- KBeP3O9 (P212121): DFT-r2SCAN electric field gradient V_zz at K 1.75 ×10²¹ V/m², K quadrupolar asymmetry parameter η_Q 0.66, K quadrupolar coupling magnitude 2.55 MHz, highest ν_NQR(K) 1.37 MHz, electric field gradient V_zz at Be -0.119 ×10²¹ V/m², Be quadrupolar asymmetry parameter η_Q 0.87
- Y2SnSe (R-3m): r2SCAN+rVV10 electric field gradient V_zz at Y 0.77 ×10²¹ V/m², Y quadrupolar asymmetry parameter η_Q 0.00, electric field gradient V_zz at Sn -2.79 ×10²¹ V/m², Sn quadrupolar asymmetry parameter η_Q 0.00, electric field gradient V_zz at Se -4.42 ×10²¹ V/m², Se quadrupolar asymmetry parameter η_Q 0.00
- YNi3Zn9 (C2/m): DFT-r2SCAN electric field gradient V_zz at Y 5.16 ×10²¹ V/m², Y quadrupolar asymmetry parameter η_Q 0.49
- K2NiF4-type K2FeF4: r2SCAN+U electric field gradient V_zz at K -1.25 ×10²¹ V/m², K quadrupolar asymmetry parameter η_Q 0.00, K quadrupolar coupling magnitude 1.83 MHz, highest ν_NQR(K) 0.913 MHz, electric field gradient V_zz at Fe 17.6 ×10²¹ V/m², Fe quadrupolar asymmetry parameter η_Q 0.00
- Ba6RhBi2 (P21/c): r2SCAN+rVV10 electric field gradient V_zz at Rh 2.04 ×10²¹ V/m², Rh quadrupolar asymmetry parameter η_Q 0.63, electric field gradient V_zz at Bi -11.7 ×10²¹ V/m², Bi quadrupolar asymmetry parameter η_Q 0.65, Bi quadrupolar coupling magnitude 119 MHz, highest ν_NQR(Bi) 19.1 MHz
- Hf4InC3 (P63/mmc): DFT-r2SCAN electric field gradient V_zz at In -24.4 ×10²¹ V/m², In quadrupolar asymmetry parameter η_Q 0.00, In quadrupolar coupling magnitude 455 MHz, highest ν_NQR(In) 75.8 MHz
- KAg2NbBr8 (P-1): r2SCAN+rVV10 electric field gradient V_zz at Nb 4.52 ×10²¹ V/m², Nb quadrupolar asymmetry parameter η_Q 0.22, Nb quadrupolar coupling magnitude 35.0 MHz, highest ν_NQR(Nb) 5.81 MHz
- RbNa2AgO2 (Pnnm): DFT-r2SCAN electric field gradient V_zz at Rb 9.23 ×10²¹ V/m², Rb quadrupolar asymmetry parameter η_Q 0.37, Rb quadrupolar coupling magnitude 29.8 MHz, highest ν_NQR(Rb) 15.2 MHz, electric field gradient V_zz at Na 2.93 ×10²¹ V/m², Na quadrupolar asymmetry parameter η_Q 0.12
- Mg2In5 (P4/mbm): DFT-r2SCAN electric field gradient V_zz at Mg 0.55 ×10²¹ V/m², Mg quadrupolar asymmetry parameter η_Q 0.22, Mg quadrupolar coupling magnitude 2.63 MHz, highest ν_NQR(Mg) 0.781 MHz
- Y2Zn2Sn (Cmmm): DFT-r2SCAN electric field gradient V_zz at Y -0.82 ×10²¹ V/m², Y quadrupolar asymmetry parameter η_Q 0.28, electric field gradient V_zz at Zn -4.58 ×10²¹ V/m², Zn quadrupolar asymmetry parameter η_Q 0.41, Zn quadrupolar coupling magnitude 13.5 MHz, highest ν_NQR(Zn) 3.93 MHz
- ScZr5Al6 (Immm): DFT-r2SCAN electric field gradient V_zz at Sc 1.19 ×10²¹ V/m², Sc quadrupolar asymmetry parameter η_Q 0.44, Sc quadrupolar coupling magnitude 6.32 MHz, highest ν_NQR(Sc) 1.33 MHz
- Sr2Pd4Ge3As (P-4m2): DFT-r2SCAN electric field gradient V_zz at Sr -0.95 ×10²¹ V/m², Sr quadrupolar asymmetry parameter η_Q 0.31, Sr quadrupolar coupling magnitude 6.99 MHz, highest ν_NQR(Sr) 1.16 MHz, electric field gradient V_zz at As -11.3 ×10²¹ V/m², As quadrupolar asymmetry parameter η_Q 0.00
- Ag3Br4 (I41/amd): r2SCAN+rVV10 electric field gradient V_zz at Br -15.7 ×10²¹ V/m², Br quadrupolar asymmetry parameter η_Q 0.63, Br quadrupolar coupling magnitude 118 MHz, highest ν_NQR(Br) 62.5 MHz
- Ti5Zn (Cmmm): DFT-r2SCAN electric field gradient V_zz at Zn 2.25 ×10²¹ V/m², Zn quadrupolar asymmetry parameter η_Q 0.21, Zn quadrupolar coupling magnitude 6.65 MHz, highest ν_NQR(Zn) 1.98 MHz
- C16H11Cl4CsO6 (P-1): r2SCAN+rVV10 electric field gradient V_zz at Cs 9.64 ×10²¹ V/m², Cs quadrupolar asymmetry parameter η_Q 0.29, Cs quadrupolar coupling magnitude 0.800 MHz, highest ν_NQR(Cs) 0.170 MHz
- SrCaRu (C2/m): r2SCAN+rVV10 electric field gradient V_zz at Sr -4.48 ×10²¹ V/m², Sr quadrupolar asymmetry parameter η_Q 0.74, Sr quadrupolar coupling magnitude 33.0 MHz, highest ν_NQR(Sr) 5.25 MHz, electric field gradient V_zz at Ca 2.82 ×10²¹ V/m², Ca quadrupolar asymmetry parameter η_Q 0.64
- Rb4La3PaTe8 (R-3m): r2SCAN+rVV10 electric field gradient V_zz at La 2.09 ×10²¹ V/m², La quadrupolar asymmetry parameter η_Q 0.28, La quadrupolar coupling magnitude 10.4 MHz, highest ν_NQR(La) 2.22 MHz
- AgGaAl2 (P4/mmm): DFT-r2SCAN electric field gradient V_zz at Ag -1.09 ×10²¹ V/m², Ag quadrupolar asymmetry parameter η_Q 0.00, electric field gradient V_zz at Ga -1.51 ×10²¹ V/m², Ga quadrupolar asymmetry parameter η_Q 0.00, Ga quadrupolar coupling magnitude 6.23 MHz, highest ν_NQR(Ga) 3.12 MHz
- FeB4 (P63/mmc): DFT-r2SCAN electric field gradient V_zz at Fe -2.95 ×10²¹ V/m², Fe quadrupolar asymmetry parameter η_Q 0.00
- TaZn8 (I4/mmm): DFT-r2SCAN electric field gradient V_zz at Ta -0.97 ×10²¹ V/m², Ta quadrupolar asymmetry parameter η_Q 0.00, Ta quadrupolar coupling magnitude 74.7 MHz, highest ν_NQR(Ta) 16.0 MHz
- Au5InSb (P4/mmm): DFT-r2SCAN electric field gradient V_zz at In 0.56 ×10²¹ V/m², In quadrupolar asymmetry parameter η_Q 0.00, In quadrupolar coupling magnitude 10.5 MHz, highest ν_NQR(In) 1.76 MHz, electric field gradient V_zz at Sb 8.96 ×10²¹ V/m², Sb quadrupolar asymmetry parameter η_Q 0.00
- SrCaLaBiO6 (Pc): DFT-r2SCAN electric field gradient V_zz at Bi -5.57 ×10²¹ V/m², Bi quadrupolar asymmetry parameter η_Q 0.90, Bi quadrupolar coupling magnitude 56.8 MHz, highest ν_NQR(Bi) 8.81 MHz
- NOCl (P21/c): r2SCAN+rVV10 electric field gradient V_zz at N -11.2 ×10²¹ V/m², N quadrupolar asymmetry parameter η_Q 0.11, N quadrupolar coupling magnitude 5.54 MHz, highest ν_NQR(N) 4.30 MHz, electric field gradient V_zz at Cl -11.5 ×10²¹ V/m², Cl quadrupolar asymmetry parameter η_Q 0.75
- Pt6TlSn (P4/mmm): DFT-r2SCAN electric field gradient V_zz at Tl 3.68 ×10²¹ V/m², Tl quadrupolar asymmetry parameter η_Q 0.00, electric field gradient V_zz at Sn -1.81 ×10²¹ V/m², Sn quadrupolar asymmetry parameter η_Q 0.00